Computed values

At the PBEsol, with the gap widened to HSE06's level, CdSiAsP (Cc) (carriers: holes) shows an electronic permittivity with the gap widened to HSE06's of 10.5 and a static permittivity with the gap widened to HSE06's of 13.1.
According to PBEsol, with the gap widened to HSE06's, ilmenite CdSnO3 (R-3) (carriers: holes) has an electronic permittivity with the gap widened to HSE06's of 4.2 and a static permittivity with the gap widened to HSE06's of 12.2.
According to PBEsol, with the gap widened to HSE06's, RbRhTe2 (P-3m1) has an electronic permittivity with the gap widened to HSE06's of 12.2 and a static permittivity with the gap widened to HSE06's of 13.9.
At the PBEsol, with the gap widened to HSE06's level, CsRhTe2 (R-3m) (carriers: electrons) shows an electronic permittivity with the gap widened to HSE06's of 13.2 and a static permittivity with the gap widened to HSE06's of 16.1.